Crystal, Space group, Theory, Remark, Result, measured
DyKSiS4, #4, DFT-r2SCAN, 4f levels left out, energy above hull 0.0 meV/atom; density 3.43 g/cm³, -
6H-B phase of NiBa3Sb2O9, -, r²SCAN+U, -, energy above hull 0.0 meV/atom; density 6.81 g/cm³; formation energy with spin-orbit coupling -2.338 eV/atom, density 6.64 g/cm³ (hexagonal elpasolite)
VCsSbI6, #149, r²SCAN+U+rVV10, -, energy above hull 72 meV/atom; density 4.20 g/cm³; formation energy with spin-orbit coupling -0.761 eV/atom, -
BaSn4P6O24, #148, DFT-r2SCAN, -, energy above hull 0.0 meV/atom; cohesive energy 5.30 eV/atom; density 4.13 g/cm³; formation energy with spin-orbit coupling -2.335 eV/atom, -
ScKO2, #166, DFT-r2SCAN, -, energy above hull 0.0 meV/atom; cohesive energy 5.66 eV/atom; density 3.53 g/cm³, "density 3.46 g/cm³ (α-NaFeO2 type, powder)"
CrAuSe4, #10, DFT-r2SCAN, -, energy above hull 0.0 meV/atom; cohesive energy 3.25 eV/atom; density 6.89 g/cm³; formation energy with spin-orbit coupling -0.413 eV/atom, -
AgTbSe2, #109, DFT-r2SCAN, 4f levels left out, energy above hull 39 meV/atom; density 7.09 g/cm³, "AgTbSe2 (tetragonal, AgYbS2 type, I41md): density 7.17 g/cm³ (X-ray)"
AlNaSi3O8, #7, DFT-r2SCAN, -, energy above hull 0.0 meV/atom; cohesive energy 6.19 eV/atom; density 2.55 g/cm³, "AlNaSi3O8 (analbite, P-1): density 2.62 g/cm³ (293 K)"